Calculated properties

trigonal InGaS₂ [P3m1] by rVV10 => elastic constant C13 13.96 GPa, elastic constant C33 39.84 GPa, elastic constant C44 10.38 GPa, Poisson's ratio (Hill average) 0.268
Y6IrO12 [R-3] by r2SCAN => distance to the next valence band of its spin 0.03 eV
rhombohedral Tl₃Dy₃HfS₈ [R3̄m] by r²SCAN+rVV10 => volume 26.5 Å³/atom
Cd3Te2S [P3m1] by G0W0 with spin-orbit coupling => theoretical band gap 0.96 eV
orthorhombic MoO₂ [Pnma] by r²SCAN+U => plasma frequency 0.53 eV, rms Fermi velocity 1.62 ×10⁵ m/s, resistivity times mean free path 325 ×10⁻¹⁶ Ω m², lowest plasma frequency 0.42 eV, highest plasma frequency 0.70 eV, resistivity times mean free path along best axis 222 ×10⁻¹⁶ Ω m²
HgGa2SnAs4 [I-42m] by r2SCAN (remark: doubtful) => lattice thermal conductivity across the c axis at 300 K 5.446 W/(m K)
tetragonal Ba₃Sc₂O₅Te [P4/mmm], 600 K by r2SCAN => lattice thermal conductivity (a) 2.4 W/(m K), lattice thermal conductivity (b) 2.4 W/(m K), lattice thermal conductivity (c) 1.2 W/(m K)
antiferroelectric PbZrO₃ (001)/orthorhombic PtGeSe (010) heterojunction by r²SCAN+rVV10 with HSE06 band edges => valence offset (film less substrate) 0.17 eV, conduction offset (film less substrate) 2.81 eV
tetragonal TiRh₄Zn₂Ge [P4/mmm] by LDA => density of states within about 0.2 eV of the Fermi level 0.315 states/eV per atom
triclinic C₆H₁₄Cl₄N₂Pd [P1̄] by r²SCAN+rVV10 => electron density of states mass 9.2 m_e, effective density of conduction states at 300 K 7e+20 per cm³, distance to the next conduction band 0.16 eV, hole mass 15 m_e, hole density of states mass 11 m_e, effective density of valence states at 300 K 9.7e+20 per cm³
cubic YPd₂In [Fm3̄m], (100) surface, terminated by half a layer of Pd, with YIn beneath by r2SCAN => outer atoms move out from slab middle (Pd) -0.32 Å
tetragonal Zn₂GeS₄ [I4̄], temperature: 300, bands: hse06, carriers: electrons, doping: 19 by strained cells' stresses (r²SCAN) => longitudinal modulus, as AMSET was given it 92 GPa
La2ScZrO [P4/mmm] by r2SCAN => width of hyperbolic range 0.00 eV, mean interband ε2 from 800 to 2500 nm 47
GaAlN2 [P3m1] by HSE06 => theoretical least direct gap 4.24 eV, density 4.76 g/cm³, energy above competing phases 8 meV/atom
orthorhombic MgI₂·8H₂O [Cmce] by r²SCAN+rVV10 => electron effective mass 0.41 m_e
trigonal MnAlIrO₆ [P3̄1c] by r²SCAN+U => field gradient's asymmetry (O) 0.80, quadrupole coupling size (O) 5.23 MHz, highest NQR line (O) 1.43 MHz